Calculated properties

Calculations on Y2RhGa3 [Cm] with DFT (r2SCAN) yield an elastic constant (C44) of 51.8 GPa, an elastic constant (C55) of 38.8 GPa, an elastic constant (C66) of 56.7 GPa, an elastic constant (C15) of -1.2 GPa, an elastic constant (C25) of 12.5 GPa and an elastic constant (C35) of 7.5 GPa.
Calculations on Bi2Sn2Te5 [P-3m1] (at 300 K) with r²SCAN+rVV10 yield a frequency below which heat is carried (50%) of 38 cm-1 and a frequency below which heat is carried (90%) of 63 cm-1.